Computed values

When orthorhombic CaCd2PdPt (space group Cmcm) is calculated with GGA-PBEsol, the volume of the unit cell (Z = 4) is 419.1 Å³ and the volume per atom is 20.95 Å³.
We ran r2SCAN+U on monoclinic Ba2MnF7 (space group P2_1/c) and found that its cell volume is 643.2 Å³, its number of atoms in the cell is 40 and its volume per atom is 16.08 Å³.
We ran r2SCAN+rVV10 on tetragonal LiGaPo2 (space group P-4m2) and found that its volume of the conventional unit cell is 127.8 Å³ and its number of formula units Z is 1.
We ran GGA-PBEsol on triclinic Cd2Be4Se5S (space group P1) and found that its volume of the unit cell is 234.1 Å³ and its number of formula units Z is 1.